{"formula": "Rb₂BeO₂", "sg": "Ibam, #72", "xc": "DFT (r2SCAN)", "density ρ [g/cm^3]": 4.136, "mean nearest-neighbour distance [Å]": 2.106, "unit-cell edge length a [Å]": 6.619, "b lattice parameter [Å]": 11.09, "c [Å]": 4.638, "⟨dNN⟩ (Be site, 4-fold coordination) [Å]": 1.695}
{"formula": "In4AlP3Sb2", "sg": "I-4m2", "xc": "r²SCANh", "computed E_gap [eV]": 1.06}
{"formula": "LaAu₂(SO₄)₄", "sg": "C2/m, #12", "xc": "DFT (r2SCAN)", "density of states effective mass for electrons [m0]": 13, "effective density of states in the conduction band at 300 K [per cm³]": 1.1e+21, "CB1–CB2 separation within the CBM spin channel [eV]": 0.16, "exchange splitting between the conduction band minima of the two spin channels [eV]": 0.00, "effective mass of holes [m0]": 7.1, "mh* (DOS) [m0]": 3.7}
{"formula": "CaY₂ZrO₆", "sg": "R3, #146", "case": "calcium vacancy", "xc": "r²SCAN with HSE06 band edges", "remark": "further charges may be stable", "number of singly occupied orbitals in the +3 charge state": 1, "number of singly occupied orbitals in the +2 charge state": 0.00, "number of singly occupied orbitals in the -1 charge state": 1, "number of singly occupied orbitals in the -2 charge state": 0.00}
{"formula": "LuCoC", "sg": "P4/nmm, #129", "xc": "PBEsol+DMFT at 600 K with a fixed double counting, paramagnetic", "paramagnetic DMFT band gap [eV]": 0.0, "ratio of the DMFT effective mass to the band mass": 3.73, "Sommerfeld parameter γ per f.u. in dynamical mean-field theory (DMFT) [mJ/(mol K²)]": 64.0, "max. local √⟨m_z²⟩ (DMFT) [Bohr magnetons]": 1.75, "largest PM-state long-lived site magnetic moment along one axis calculated with DMFT [Bohr magnetons]": 1.21}
{"formula": "cubic boron nitride", "case": "lead substitutional on boron, 1 in 27", "xc": "DFT-LDA", "remark": "doubtful: it includes the strain energy of another functional's geometry", "substitution energy E_sub [eV]": 16.41}
{"formula": "Hf₂Ru₃Sn", "sg": "P4/mmm, #123", "xc": "DFT (r2SCAN)", "V/N [A^3/atom]": 16.7}
{"formula": "Mg₅LaAg₄", "sg": "P4/mmm, #123", "xc": "MS-PBEl", "N(E) within ~0.4 eV of EF [states/eV per atom]": 0.439}
{"formula": "melt-quenched amorphous 52.1Ta₂O₅–18.8Al₂O₃–29.1SiO₂ (mol%)", "xc": "r²SCAN+rVV10", "remark": "a learned potential made the glass", "density ρ [g/cm^3]": 5.952, "tensile modulus [GPa]": 88.752, "average coordination number of the cations": 5.000, "mean bond length [Å]": 1.874, "energy of formation from the elements [eV per atom]": -3.023}
{"formula": "NiAuSn2", "sg": "P-3m1", "case": "(10-11) surface, no spin", "xc": "DFT (r2SCAN)", "surface energy [J/m^2]": 1.09}
{"formula": "VCoPdPt", "sg": "I4̄m2, #119", "xc": "DFT (r2SCAN)", "unsigned on-site spin magnetic moment (V, w/ SOC) [Bohr magnetons]": 1.48, "unsigned on-site spin magnetic moment (Co, w/ SOC) [Bohr magnetons]": 1.88, "total spin moment (SOC included) [μB per formula unit]": 0.30}
{"formula": "melt-quenched amorphous As₂₉S₇₁", "xc": "r²SCAN+rVV10", "remark": "a learned potential made the glass", "density ρ [g/cm^3]": 2.781, "tensile modulus [GPa]": 11.901, "average coordination number Z": 2.287, "mean bond length [Å]": 2.230, "energy of formation from the elements [eV per atom]": -0.016}